Simulation summary

tetragonal K3O(N3) (P4/mbm), compare: mixture by PBEsol against the same mixture -> PBEsol decomposition energy ΔE_decomp (compound minus competing-phase mixture) 18 meV atom⁻¹
orthorhombic LaCo2Ga8 (Pbam), compare: mixture by PBEsol against the same mixture -> PBEsol decomposition energy ΔE_decomp (compound minus competing-phase mixture) -19 meV atom⁻¹